Calculated properties

## grattarolaite (Fe3O3(PO4)) (R3m), evaluated at temperature T = 300 K
r2SCAN+U results
phonon thermal conductivity along the a axis: 4.3 W m⁻¹ K⁻¹
lattice thermal conductivity along the b axis: 4.3 W m⁻¹ K⁻¹
lattice part of the thermal conductivity along c: 4.5 W m⁻¹ K⁻¹

## Ag2CdSnS4 (I-42m), antimony dopant on a tin site, under the most favorable growth conditions for the defect
r2SCAN+rVV10 with HSE06 band edges results
ΔEf(q = +1) with the Fermi energy at the VBM: -0.06 eV
ΔEf(q = 0) with the Fermi energy at the VBM: 0.89 eV
ΔEf(q = -1) with the Fermi energy at the VBM: 2.20 eV

## Sr2Ru2O9 (P-1)
hybrid DFT (HSE06) results
calculated band-gap energy: 0.0 eV

## FrLaZnSe3 (Cmcm)
r2SCAN+rVV10 shifted to the HSE06 gap results
static refractive index n(0): 2.27
high-frequency dielectric constant: 5.17
real part of the complex refractive index at 589 nm: 2.40
optical birefringence (λ → ∞): 0.111
birefringence at 589 nm: 0.140
constringence: 12

## MoNiCu (I4mm)
DFT (r2SCAN) results
softest optical mode frequency at q = 0 (negative if unstable): 161.8 cm-1

## Ag2B2SeS3 (C2)
DFT (r2SCAN) results
C44: 25.9 GPa
C55: 25.9 GPa
C66: 32.0 GPa
C15: -10.6 GPa
C25: 2.2 GPa
C35: -3.4 GPa

## Li2ThAs2 (P-3m1)
LDA+SOC results
formation energy: -1.0 eV per atom

## FrNa2SbS4 (I-42m)
DFT-PBEsol results
softest optical mode frequency at q = 0 (negative if unstable): 42.91 cm-1

## Sr2NiFeO6 (Fm-3m)
r2SCAN+U results
imaginary part of the interband dielectric function at 0.5 eV: 12
imaginary part of the interband dielectric function at 0.75 eV: 7.9
imaginary part of the interband dielectric function at 1 eV: 7.6
imaginary part of the interband dielectric function at 1.25 eV: 8.5
imaginary part of the interband dielectric function at 1.5 eV: 6.1
imaginary part of the interband dielectric function at 2 eV: 4.0

## MgGa2Te4 (I-4), p-type transport
r2SCAN+SOC results
thermopower S with 1e+18 carriers/cm³ at 900 K: 665 μV/K
thermopower S with 1e+19 carriers/cm³ at 900 K: 468 μV/K
thermopower S with 1e+20 carriers/cm³ at 900 K: 274 μV/K
thermopower S with 1e+21 carriers/cm³ at 900 K: 110 μV/K

## ZrCoCuZn (F-43m)
MS-B86bl results
formation energy: -0.2 eV per atom

## RhAgTe4 (100) (P2/m), film 15.4 angstroms in thickness
hybrid DFT (HSE06) results
remark: doubtful
workfunction: 5.3 eV

## Hf2Si (I4/mcm)
DFT (r2SCAN) results
softest optical mode frequency at q = 0 (negative if unstable): 110.2 cm-1

## Mg2H2O3 (P-3m1), uniaxial strain ∥ [11-20]: -3%
PET-OMAD-S+D3(BJ) (machine-learned potential) results
softest optical mode frequency at q = 0 (negative if unstable): -49.32 cm-1

## KTeO2F (P2_1/c)
DFT (r2SCAN) results
hole effective mass at 2° from the normal to the bc plane: 16 m_0
m*h,b: 17 m_0
valence-band hole effective mass at an angle of 2° to c: 31 m_0

## Ti4CuSi4 (C2/m), (010) surface, 5.4 Å film
DFT (r2SCAN) results
nearest-neighbor distance averaged over all atoms: 2.416 Å
film thickness (nucleus to nucleus): 3.796 Å
minimum interatomic distance: 2.314 Å

## Y6VO12 (21-34) (R-3), top layer Y6VO12, then Y6VO12
DFT (r2SCAN) results
γ_surf: 0.9 J/m²

## PdPt2Sn6 (P-3m1)
DFT (r2SCAN) results
shear modulus: 28.1 GPa
modulus of elasticity: 77.1 GPa
Poisson ratio (ν): 0.37
D_calc: 9.84 g/cm^3
bulk modulus (K): 101 GPa
universal anisotropy index (5G_V/GR + KV/KR − 6): 0.04

## PrNi5 (P6/mmm)
MS2 results
remark: 4f moments left out
magnetic moment: 0.4 μB per atom

## ZrTiTe6 (Pm)
optPBE-vdW results
calculated band-gap energy: 0.0 eV

## AgCu9 (101) (P4/m), film 12.2 angstroms in thickness
PBEsol+D3 results
remark: doubtful: it includes the strain energy of another functional's geometry
γ_surf: 2.7 J/m²

## Mg3IrPd2Sn3 (P-62m)
DFT (r2SCAN) results
bulk modulus B: 96 GPa

## CaMnIrGe2 (100) (I-4m2), film 4.0 angstroms in thickness
DFT-PBEsol results
γ_surf: 1.4 J/m²

## Co2GeS4 (I-42m)
DFT-PBEsol results
atomic volume: 18 A^3/atom